MnCoAl12 (space group Amm2), neutral Al vacancy (next to 9 Al and 2 Mn), 28-atom cell by HSE -> density of states within about 0.4 eV of the Fermi level 0.250 states/eV per atom
ZrS3 (space group Cmcm), F on S's site, site 4c at 0 0.72 0.25 by DD-RSH-CAM -> transition level above valence band (+1/-1) 1.80 eV, transition level below conduction band (+1/-1) 0.30 eV
C13H8Cl2N6O2 (space group P-1) by r2SCAN+rVV10 -> nearest neighbours (C–Cl) 1.73 Å
a-Hf₀.₆₄Lu₀.₃₆O₁.₈₂ by r2SCAN+rVV10 (remark: a learned potential made the glass) -> harmonic heat capacity (100 K) 0.117 J/(g K), harmonic heat capacity (150 K) 0.170 J/(g K), harmonic heat capacity (200 K) 0.212 J/(g K), harmonic heat capacity (250 K) 0.242 J/(g K), harmonic heat capacity (300 K) 0.264 J/(g K), harmonic heat capacity (400 K) 0.292 J/(g K)
orthorhombic Zn₂MgO₃ (space group Imm2), Vac_{O}, 4d position, fractional coordinates 0, 0.17, 0.75 by r2SCAN with HSE06 band edges (remark: further charges may be stable) -> zero phonon line (hole capture at charge 0) 1.71 eV, relaxation energy (hole capture at charge 0) 0.97 eV, mean phonon energy (hole capture at charge 0) 31 meV, lower bound on the Huang Rhys factor (hole capture at charge 0) 31.0, classical barrier to nonradiative capture (hole capture at charge 0) 0.14 eV, emission peak if radiative (hole capture at charge 0) 0.74 eV
tetragonal La₈Sb₅Se (space group I-4) by r2SCAN+rVV10 -> states at Fermi level with spin-orbit coupling 1.10 per eV per atom
I-42d MgSiAs2(110) on I-42d ZnSnP2(110) by r2SCAN+rVV10 with HSE06 band edges (remark: this method missed its lab check) -> valence offset (film less substrate) -0.23 eV, conduction offset (film less substrate) -0.19 eV
cubic Sr₃GeO₅ (space group P-43m) by r²SCAN -> shear modulus 34.2 GPa, Young's modulus 91.0 GPa, Poisson ratio 0.33, density 4.63 g/cm³, hydrostatic bulk modulus 90.1 GPa, universal anisotropy index 0.94
BiFeO₃(11-20)/BaB₂Se₆(001) junction by r2SCAN+rVV10 with HSE06 band edges -> valence offset (film less substrate) -1.29 eV, conduction offset (film less substrate) -0.50 eV
La4O4Se3 (space group Amm2) by r²SCAN -> percent change of axes for 1 percent of volume (a) 0.35, percent change of axes for 1 percent of volume (b) 0.22, percent change of axes for 1 percent of volume (c) 0.43
rhombohedral IrNi₂Sr (space group R3m) by r²SCAN -> width of hyperbolic range 0.00 eV, mean interband ε2 from 800 to 2500 nm 41
monoclinic ThMn₂O₆ (space group C2/m) by r2SCAN+U -> distance to the next valence band of its spin 0.02 eV
K3PO3S (space group P21/m) by r²SCAN -> formation energy -2.12 eV per atom
trigonal MoAgKCl₆ (space group P-31c) by r2SCAN+U+rVV10 shifted to the HSE06 gap -> computed onset above band gap 0.20 eV, onset of direct absorption at 10 per μm 1.47 eV, direct absorption at 589 nm 1.3 per μm, efficiency of an ideal solar cell 0.5 μm thick by direct absorption 22.8 %
GaP0.109As0.891 (space group F-43m), random alloy by HSE -> computed band gap with spin-orbit coupling 1.40 eV, computed gap bowing 0.15 eV
monoclinic TaNa₃F₈ (space group C2/c) by r²SCAN -> gap slope with pressure 26.2 meV/GPa, computed gap slope with log volume -1.27 eV, computed least direct gap slope with log volume -1.10 eV, hydrostatic bulk modulus 48.6 GPa
monoclinic GaMo₈Nb₂ (space group C2/m) by r²SCAN -> width of hyperbolic range 0.00 eV, mean interband ε2 from 800 to 2500 nm 72
Bi2MoO6 (space group Pca21) by r²SCAN -> vibrational free energy (50 K) 60 meV/atom, vibrational free energy (100 K) 57 meV/atom, vibrational free energy (200 K) 44 meV/atom, vibrational free energy (298 K) 23 meV/atom, vibrational free energy (600 K) -79 meV/atom, vibrational free energy (1000 K) -270 meV/atom
orthorhombic VCu₂RbS₄ (space group Ama2), Va_{S}, 4b site (0.25, 0.3, 0.51) by r2SCAN with HSE06 band edges (remark: further charges may be stable) -> zero phonon line (hole capture at charge 0) 1.17 eV, relaxation energy (hole capture at charge 0) 0.42 eV, mean phonon energy (hole capture at charge 0) 19 meV, lower bound on the Huang Rhys factor (hole capture at charge 0) 22.5, classical barrier to nonradiative capture (hole capture at charge 0) 0.34 eV, emission peak if radiative (hole capture at charge 0) 0.75 eV
trigonal Mg₂PbRb₃Cl₉ (space group P-3m1) by r2SCAN+rVV10 -> mean Bader charge (Rb) 0.89 e, mean Bader charge (Pb) 1.34 e, mean Bader charge (Mg) 1.74 e, mean Bader charge (Cl) -0.83 e
orthorhombic AlLa₂Ge₃ (space group Pmm2) by r²SCAN -> nearest neighbours (Al–Ge) 2.48 Å, nearest neighbours (Ge–Ge) 2.53 Å, nearest neighbours (La–Ge) 3.28 Å
tetragonal TiZr₂Si₂ (space group P4/mbm) by r²SCAN -> formation energy -0.90 eV per atom
hexagonal Ga₃AgTi₅ (space group P6₃/mcm) by r²SCAN -> log moment slope with log volume 4.27, hydrostatic bulk modulus 121 GPa
tetragonal Pd₄MnH (space group P4/mmm) by r2SCAN+DMFT at 600 K with a fixed double counting, paramagnetic -> paramagnet's gap by DMFT 0.0 eV, largest instantaneous local moment along one axis by DMFT 4.41 μB, paramagnet's largest lasting local moment along one axis by DMFT 4.35 μB
(100)-oriented orthorhombic Ge₂Si₂C surface (space group Imm2), 7.1 Å thick layer by r²SCAN -> mean distance to the nearest neighbour 2.121 Å, shortest distance between two atoms 1.843 Å
rhombohedral GaInZnO₄ (space group R3m), temperature: 300 by HSE -> lattice thermal conductivity along c at 300 K by the Boltzmann equation in HSE06 17.53 W/(m K)
hexagonal BN(0001)/CdZnTe₂(100) [zincblende (110)] stack by r2SCAN+rVV10 -> work of separation 0.225 J/m², shortest distance across 3.60 Å, interface dipole -0.193 eV
orthorhombic Ga₂BaO₄ (space group Ama2), negative charge carriers (e⁻) by HSE06 + SOC -> Seebeck coefficient at 900 K (doping 1e+18 per cm³) -516 μV/K, Seebeck coefficient at 900 K (doping 1e+19 per cm³) -319 μV/K, Seebeck coefficient at 900 K (doping 1e+20 per cm³) -141 μV/K
tetragonal ordered Ba₀.₅Ca₀.₅SnO₃ (space group P4/mmm) by MACE-MPA-0 (machine-learned potential) (remark: without LO-TO splitting) -> highest zone-center phonon frequency 746 cm⁻¹
hexagonal Ta₇BiO₁₉ (space group P-6c2) by r²SCAN -> energy above hull 0.0 meV/atom, cohesive energy 7.10 eV/atom, density 8.78 g/cm³, formation energy with spin-orbit coupling -2.928 eV/atom
NiAlS2 (space group I212121) by r²SCAN -> bulk over shear modulus 2.53, longitudinal sound speed 6.31 km/s, transverse sound speed 3.21 km/s, mean sound speed 3.60 km/s, Debye temperature 410 K, minimum lattice thermal conductivity 1.0 W/(m K)
monoclinic ZnLi₂SiS₂Te₂ (space group C2) by HSE -> volume 23.4 Å³ per atom